## Ga$_4$Cr (No. 229)
r²SCAN results
electric field gradient V$_{zz}$ at Cr: 0.00 ×10²¹ V/m²
electric field gradient V$_{zz}$ at Ga: -19.4 ×10²¹ V/m²
asymmetry parameter of the electric field gradient at Ga: 0.00
unsigned quadrupole coupling constant (QCC) of Ga: 80.1 MHz
frequency of the uppermost Ga NQR line: 40.1 MHz

## InPdAgF$_6$ (No. 102)
r²SCAN results
electric field gradient V$_{zz}$ at Ag: 2.55 ×10²¹ V/m²
asymmetry parameter of the electric field gradient at Ag: 0.71
electric field gradient V$_{zz}$ at In: 3.50 ×10²¹ V/m²
asymmetry parameter of the electric field gradient at In: 0.49
unsigned quadrupole coupling constant (QCC) of In: 65.3 MHz
frequency of the uppermost In NQR line: 10.7 MHz

## Ca2Pt4ZnSi3 (P-4m2)
r²SCAN results
electric field gradient V$_{zz}$ at Ca: 1.09 ×10²¹ V/m²
asymmetry parameter of the electric field gradient at Ca: 0.33
unsigned quadrupole coupling constant (QCC) of Ca: 1.07 MHz
frequency of the uppermost Ca NQR line: 0.227 MHz
electric field gradient V$_{zz}$ at Zn: 2.47 ×10²¹ V/m²
asymmetry parameter of the electric field gradient at Zn: 0.00

## TlH4Cl (C2/m)
r2SCAN+rVV10 results
electric field gradient V$_{zz}$ at Tl: 23.2 ×10²¹ V/m²
asymmetry parameter of the electric field gradient at Tl: 0.03
electric field gradient V$_{zz}$ at Cl: -3.85 ×10²¹ V/m²
asymmetry parameter of the electric field gradient at Cl: 0.05
unsigned quadrupole coupling constant (QCC) of Cl: 7.61 MHz
frequency of the uppermost Cl NQR line: 3.81 MHz

## AlAg$_{15}$Mg$_4$ (No. 123)
r²SCAN results
electric field gradient V$_{zz}$ at Al: -0.37 ×10²¹ V/m²
asymmetry parameter of the electric field gradient at Al: 0.00
unsigned quadrupole coupling constant (QCC) of Al: 1.30 MHz
frequency of the uppermost Al NQR line: 0.390 MHz

## In$_3$Zn$_4$AgSr$_2$ (No. 115)
r²SCAN results
electric field gradient V$_{zz}$ at Sr: 1.57 ×10²¹ V/m²
asymmetry parameter of the electric field gradient at Sr: 0.22
unsigned quadrupole coupling constant (QCC) of Sr: 11.6 MHz
frequency of the uppermost Sr NQR line: 1.93 MHz
electric field gradient V$_{zz}$ at Ag: 5.58 ×10²¹ V/m²
asymmetry parameter of the electric field gradient at Ag: 0.00

## chernovite-(Y) (YAsO$_4$)
r²SCAN results
electric field gradient V$_{zz}$ at O: 12.7 ×10²¹ V/m²
asymmetry parameter of the electric field gradient at O: 0.10
unsigned quadrupole coupling constant (QCC) of O: 7.87 MHz
frequency of the uppermost O NQR line: 2.36 MHz

## Pt$_2$MgCa$_2$ (No. 71)
r²SCAN results
electric field gradient V$_{zz}$ at Ca: -2.40 ×10²¹ V/m²
asymmetry parameter of the electric field gradient at Ca: 0.73
unsigned quadrupole coupling constant (QCC) of Ca: 2.37 MHz
frequency of the uppermost Ca NQR line: 0.480 MHz
electric field gradient V$_{zz}$ at Mg: 2.91 ×10²¹ V/m²
asymmetry parameter of the electric field gradient at Mg: 0.77

## Sc$_7$GeS$_5$ (No. 63)
r²SCAN results
electric field gradient V$_{zz}$ at Ge: 6.39 ×10²¹ V/m²
asymmetry parameter of the electric field gradient at Ge: 0.92
unsigned quadrupole coupling constant (QCC) of Ge: 30.3 MHz
frequency of the uppermost Ge NQR line: 4.69 MHz

## AgRb$_4$F$_5$ (No. 79)
r²SCAN results
electric field gradient V$_{zz}$ at Rb: -3.41 ×10²¹ V/m²
asymmetry parameter of the electric field gradient at Rb: 0.91
unsigned quadrupole coupling constant (QCC) of Rb: 11.0 MHz
frequency of the uppermost Rb NQR line: 6.22 MHz
electric field gradient V$_{zz}$ at Ag: 4.59 ×10²¹ V/m²
asymmetry parameter of the electric field gradient at Ag: 0.00

## BiIn$_5$Mg$_6$ (No. 71)
r²SCAN results
electric field gradient V$_{zz}$ at Bi: -23.5 ×10²¹ V/m²
asymmetry parameter of the electric field gradient at Bi: 0.24
unsigned quadrupole coupling constant (QCC) of Bi: 240 MHz
frequency of the uppermost Bi NQR line: 39.8 MHz

## Gd2YPt2CuIn3 (Amm2)
r²SCAN results
electric field gradient V$_{zz}$ at Cu: 2.66 ×10²¹ V/m²
asymmetry parameter of the electric field gradient at Cu: 0.09
unsigned quadrupole coupling constant (QCC) of Cu: 14.2 MHz
frequency of the uppermost Cu NQR line: 7.10 MHz

## YbCsCl$_3$ (No. 221)
r2SCAN+rVV10 results
electric field gradient V$_{zz}$ at Cs: 0.00 ×10²¹ V/m²
electric field gradient V$_{zz}$ at Yb: 0.00 ×10²¹ V/m²
electric field gradient V$_{zz}$ at Cl: 3.12 ×10²¹ V/m²
asymmetry parameter of the electric field gradient at Cl: 0.00
unsigned quadrupole coupling constant (QCC) of Cl: 6.16 MHz
frequency of the uppermost Cl NQR line: 3.08 MHz

## Co$_5$HfY$_4$ (No. 123)
r²SCAN results
electric field gradient V$_{zz}$ at Hf: 18.6 ×10²¹ V/m²
asymmetry parameter of the electric field gradient at Hf: 0.00
unsigned quadrupole coupling constant (QCC) of Hf: 1515 MHz
frequency of the uppermost Hf NQR line: 325 MHz

## La$_2$TeS$_2$ (No. 164)
r2SCAN+rVV10 results
electric field gradient V$_{zz}$ at S: -0.62 ×10²¹ V/m²
asymmetry parameter of the electric field gradient at S: 0.00
unsigned quadrupole coupling constant (QCC) of S: 1.03 MHz
frequency of the uppermost S NQR line: 0.517 MHz

## Rh4PdBe5 (P4/mmm)
r²SCAN results
electric field gradient V$_{zz}$ at Pd: -2.00 ×10²¹ V/m²
asymmetry parameter of the electric field gradient at Pd: 0.00
unsigned quadrupole coupling constant (QCC) of Pd: 32.0 MHz
frequency of the uppermost Pd NQR line: 9.60 MHz

## AlMnKF$_6$ (No. 62)
r2SCAN+U results
electric field gradient V$_{zz}$ at K: -1.51 ×10²¹ V/m²
asymmetry parameter of the electric field gradient at K: 0.17
unsigned quadrupole coupling constant (QCC) of K: 2.20 MHz
frequency of the uppermost K NQR line: 1.11 MHz
electric field gradient V$_{zz}$ at Mn: -5.15 ×10²¹ V/m²
asymmetry parameter of the electric field gradient at Mn: 0.61

## MoHf$_2$B$_2$ (No. 127)
r²SCAN results
electric field gradient V$_{zz}$ at Hf: -3.59 ×10²¹ V/m²
asymmetry parameter of the electric field gradient at Hf: 0.92
unsigned quadrupole coupling constant (QCC) of Hf: 293 MHz
frequency of the uppermost Hf NQR line: 57.0 MHz
electric field gradient V$_{zz}$ at Mo: 8.75 ×10²¹ V/m²
asymmetry parameter of the electric field gradient at Mo: 0.00

## RaAg4S3 (Cmcm)
r²SCAN results
electric field gradient V$_{zz}$ at Ra: 7.67 ×10²¹ V/m²
asymmetry parameter of the electric field gradient at Ra: 0.15

## TiY$_2$BaN$_4$ (No. 63)
r²SCAN results
electric field gradient V$_{zz}$ at Ti: 5.02 ×10²¹ V/m²
asymmetry parameter of the electric field gradient at Ti: 0.39
unsigned quadrupole coupling constant (QCC) of Ti: 30.0 MHz
frequency of the uppermost Ti NQR line: 6.32 MHz

## Rb2WClF6 (P1)
r2SCAN+U results
electric field gradient V$_{zz}$ at W: -26.2 ×10²¹ V/m²
asymmetry parameter of the electric field gradient at W: 0.54
electric field gradient V$_{zz}$ at Cl: -1.02 ×10²¹ V/m²
asymmetry parameter of the electric field gradient at Cl: 0.66
unsigned quadrupole coupling constant (QCC) of Cl: 2.01 MHz
frequency of the uppermost Cl NQR line: 1.08 MHz

## Ag$_4$SiS$_4$ (No. 5)
r²SCAN results
electric field gradient V$_{zz}$ at Si: -1.01 ×10²¹ V/m²
asymmetry parameter of the electric field gradient at Si: 0.29

## SnSc$_2$Y (No. 123)
r²SCAN results
electric field gradient V$_{zz}$ at Sn: 3.95 ×10²¹ V/m²
asymmetry parameter of the electric field gradient at Sn: 0.00

## MgH$_6$S$_4$O$_{16}$ (No. 14)
r2SCAN+rVV10 results
electric field gradient V$_{zz}$ at Mg: 0.46 ×10²¹ V/m²
asymmetry parameter of the electric field gradient at Mg: 0.80
unsigned quadrupole coupling constant (QCC) of Mg: 2.21 MHz
frequency of the uppermost Mg NQR line: 0.605 MHz